Ti2Pd2InSb (I-42d) by r2SCAN + spin-orbit coupling → spin-orbit splitting energy Δ0 of the valence band 0.090 eV, spin-splitting energy ΔE (VB) 0.00 meV, conduction-band spin splitting 8 meV, linear spin-splitting coefficient of the conduction band 0.19 eV Å
In2GaTe2Se (C2), Se-site Cl, 1 out of 5 by DFT-PBEsol → density of states N(E) averaged over approximately EF ± 0.4 eV 0.401 states/eV per atom
Ca2AuCu (Fm-3m) by DFT-PBEsol → Debye temperature ΘD from the average sound velocity 222.0 K
BaAgNbS4 (P21/m), valence-band holes by HSE06 + spin-orbit coupling → Seebeck coefficient at 900 K and a carrier concentration of 1e+18 cm⁻³ 761 uV/K, Seebeck coefficient at 900 K and a carrier concentration of 1e+19 cm⁻³ 563 uV/K, Seebeck coefficient at 900 K and a carrier concentration of 1e+20 cm⁻³ 366 uV/K, Seebeck coefficient at 900 K and a carrier concentration of 1e+21 cm⁻³ 181 uV/K
Cr3C2N (P-62m), spin-orbit: if heavy by phonons alone in r2SCAN, at 300 K → phonon-limited electrical resistivity at 300 K 6.85 μΩ-cm, electron λ_mfp (300 K, r2SCAN, any SOC correction applied) 19.4 nm
ABW-type CsAlSiO4 by DFT (r2SCAN) → maximum phonon frequency 1163 cm^-1, highest LO phonon frequency at Γ 1163 cm^-1, centroid of the phonon DOS 445 cm^-1, Debye temperature from the mean phonon frequency 854 K, maximum phonon gap 209 cm^-1, energy of zero-point lattice vibrations 82.8 meV per atom
PbHgBr2 (R-3m) by r2SCAN shifted to the HSE06 gap + spin-orbit coupling → no(589 nm) 2.63, refractive index along the c axis at 589 nm 2.66
K2CrF5 (Pnma) by r2SCAN+U → ⟨q_Bader⟩(K) 0.90 e, ⟨q_Bader⟩(Cr) 2.04 e, ⟨q_Bader⟩(F) -0.77 e
Ag2GeF6 (P21/c) by DFT (r2SCAN) → E above hull 0.0 meV per atom, crystal binding energy relative to isolated atoms 3.71 eV per atom, calculated density 5.57 g/cm^3
LaCd2SnGe (I4mm) by DFT-PBEsol → lowest zone-centre optic mode frequency (negative when imaginary) 62.96 cm^-1, phonon resistivity ρph perpendicular to c at T = 300 K 33.73 μΩ-cm, phonon-limited electrical resistivity ρc at 300 K 19.81 μΩ-cm, EPC constant λ 0.483, mean free path of electrons at 300 K 7.897 nm
RbNp2S4 (P2/m) by r2SCAN+rVV10 → μ_0M_s 0.37 T, spin polarisation at the Fermi level 100 %
Ti4GeSb7 (Pm) by DFT (r2SCAN) → computed E_gap with SO coupling 0.00 eV
YNiZn (Pnma) by DFT (r2SCAN) → nearest-neighbour bond length d(Ni–Zn) 2.54 angstrom, nearest-neighbour bond length d(Y–Ni) 2.83 angstrom
Mg6GaBi (Amm2) by DFT (r2SCAN) → optical absorption per unit volume of a small spherical particle in water between 400 and 700 nm 7.9 μm²/μm³, optical absorption per unit volume of a small spherical particle in water between 700 and 1350 nm 2.3 μm²/μm³
painite (CaAl9ZrO15(BO3)), absolute temperature 300 K by DFT (r2SCAN) → intragranular κ_lat along the a axis (grain size 100 nm) 3.9 W/mK, phonon thermal conductivity in the b direction inside one 100 nm grain 3.9 W/mK, lattice thermal conductivity κL of an individual 100 nm crystallite along the c axis 6.3 W/mK
70Ta2O5–30Al2O3 glass (mol%) by DFT (r2SCAN) (remark: a learned potential made the glass) → εs 13.227
AcLu3O6 (Cm) by DFT-PBEsol (remark: doubtful) → reciprocal of the direction-averaged inverse hole effective mass 1.197 mₑ
CaCuAlSi2 (I-4m2) by DFT (r2SCAN) → real permittivity ε′ at 633 nm 14, imaginary part of the dielectric function at 633 nm 18
Ra3Fe3TaSi2O14 (P321) by r2SCAN+U → μ_0M_s 0.17 T
SrAg6Al6 (Immm) by DFT (r2SCAN) → ρλ figure of merit along the worst transport axis 20.6 ×10⁻¹⁶ Ω m²
Ba3Ti4O9 (C2) by r2SCAN+U → maximum local moment m_max 0.65 μB, μ_0M_s 0.00 T, lowest energy among non-FM spin configurations, referenced to FM -2 meV per magnetic atom
KRhF5 (Imma) by r2SCAN shifted to the HSE06 gap → a-axis refractive index at 589 nm 1.68, refractive index at 589 nm for light polarized along b 1.72, refractive index along the c axis at 589 nm 1.73
Ag2MgGaF7 (Imma), (013) face, 2 F termination above F and F, from the bulk band edges by DFT (r2SCAN) → surface ionisation energy 6.81 eV
Na2TiSi4O11 (I4/m) by r2SCAN shifted to the HSE06 gap → direct absorption onset at α = 1 μm⁻¹ 4.48 eV, computed onset energy in excess of the band gap Eg 0.00 eV, direct absorption onset at α = 10 μm⁻¹ 4.48 eV, α_direct at λ = 589 nm 0.00 per μm, limiting efficiency of a 0.5-micrometre-thick solar cell based on the direct absorption spectrum 0.0 %